Calculated properties

Crystal  Symmetry  Functional  Result
hexagonal Hf3Ti2Sn3  P6_3/mcm  r2SCAN  average net Bader charge per Hf atom 1.02 e; average net Bader charge per Ti atom 0.99 e; average net Bader charge per Sn atom -1.68 e
Sc2ZrSnB  P4/mmm  r2SCAN  average net Bader charge per Sc atom 1.50 e; average net Bader charge per Zr atom 1.35 e; average net Bader charge per Sn atom -1.95 e; average net Bader charge per B atom -2.39 e
Ba2Ho(BO3)2Cl  P21/m  r2SCAN  average net Bader charge per Ba atom 1.63 e; average net Bader charge per Ho atom 2.27 e; average net Bader charge per B atom 2.40 e; average net Bader charge per O atom -1.58 e; average net Bader charge per Cl atom -0.83 e
orthorhombic ZrCu6Al6  Immm  r2SCAN  average net Bader charge per Zr atom 1.30 e; average net Bader charge per Cu atom -1.16 e; average net Bader charge per Al atom 0.94 e
Ba2ScOsO6  Fm-3m  r2SCAN  average net Bader charge per Ba atom 1.58 e; average net Bader charge per Sc atom 2.08 e; average net Bader charge per Os atom 2.31 e; average net Bader charge per O atom -1.26 e
orthorhombic CaGaB3O7  Cmme  r2SCAN  average net Bader charge per Ca atom 1.68 e; average net Bader charge per Ga atom 2.02 e; average net Bader charge per B atom 2.43 e; average net Bader charge per O atom -1.57 e
rhombohedral Li8AmO6  R-3  r2SCAN  average net Bader charge per Li atom 0.88 e; average net Bader charge per Am atom 2.22 e; average net Bader charge per O atom -1.54 e
tetragonal Sc3ZrBi2  P-4m2  r2SCAN  average net Bader charge per Sc atom 1.28 e; average net Bader charge per Zr atom 0.00 e; average net Bader charge per Bi atom -1.92 e
BaCaPdAg  R3m  r2SCAN  average net Bader charge per Ba atom 1.18 e; average net Bader charge per Ca atom 1.29 e; average net Bader charge per Pd atom -1.44 e; average net Bader charge per Ag atom -1.02 e
orthorhombic CoUS3  Pnma  r2SCAN  average net Bader charge per Co atom 0.75 e; average net Bader charge per U atom 2.12 e; average net Bader charge per S atom -0.96 e
IrGa  C2/m  r2SCAN  average net Bader charge per Ir atom -0.85 e; average net Bader charge per Ga atom 0.85 e
triclinic C7H6N6O6  P-1  r2SCAN+rVV10  average net Bader charge per C atom 0.50 e; average net Bader charge per H atom 0.39 e; average net Bader charge per O atom -0.49 e; average net Bader charge per N atom -0.48 e
orthorhombic Er2YbSe4  Pnma  r2SCAN+rVV10  average net Bader charge per Er atom 1.88 e; average net Bader charge per Yb atom 1.55 e; average net Bader charge per Se atom -1.33 e
rhombohedral In2Ta3Te6  R32  r2SCAN+rVV10  average net Bader charge per In atom 0.51 e; average net Bader charge per Ta atom 1.21 e; average net Bader charge per Te atom -0.77 e
Y2PdN2  I4/mmm  r2SCAN  average net Bader charge per Y atom 1.95 e; average net Bader charge per Pd atom -0.39 e; average net Bader charge per N atom -1.75 e
TaW4Ir5  P4/mmm  r2SCAN  average net Bader charge per Ta atom 1.21 e; average net Bader charge per W atom 0.92 e; average net Bader charge per Ir atom -0.98 e